DFT results

## PtTa<sub>2</sub>Te<sub>3</sub>Se<sub>3</sub> (Cm, no. 8)
rVV10 results
cell volume: 463.2 Å³
number of formula units Z: 2
volume per atom: 25.73 Å³

## Ta<sub>8</sub>Cd<sub>2</sub>C<sub>4</sub>AsP (Imm2, no. 44)
PET-MAD-S 1.6 (machine-learned potential) results
conventional cell volume: 471.8 Å³
number of atoms in the cell: 32
volume per atom: 14.74 Å³

## PdRb2I3Br (Amm2)
r2SCAN+rVV10 results
volume of the unit cell (14 atoms): 582.1 Å³

## Mg<sub>2</sub>CdZnS<sub>4</sub> (Pm, no. 6)
HSEsol results
volume of the unit cell: 176.6 Å³
number of formula units Z: 1

## V<sub>6</sub>RhSi (Pm-3, no. 200)
r2SCAN meta-GGA results
cell volume: 104.6 Å³
number of atoms in the cell: 8

## NaCaHF2 (R-3m)
r2SCAN meta-GGA results
unit cell volume (hexagonal axes, 30 atoms): 436.8 Å³

## ScGaSiO<sub>5</sub> (P-1, no. 2)
r2SCAN meta-GGA results
unit cell volume (Z = 4): 344.0 Å³

## Ca2LaInS4 (P2/m)
WC results
conventional cell volume (Z = 1): 198.0 Å³

## IrCu (Cmmm, no. 65)
DFT (PBE) results
volume of the conventional unit cell (Z = 2): 54.77 Å³

## HOF (P2<sub>1</sub>2<sub>1</sub>2<sub>1</sub>, no. 19)
PBEsol+D3(BJ) results
volume of the unit cell: 106.7 Å³
number of atoms in the cell: 12
volume per atom: 8.890 Å³

## PuAl<sub>3</sub> (Pm-3m, no. 221)
DFT (PBEsol) results
conventional cell volume: 74.48 Å³
number of atoms in the cell: 4

## ScIrBi (I4mm, no. 107)
r2SCAN+rVV10 results
unit cell volume (Z = 4): 265.4 Å³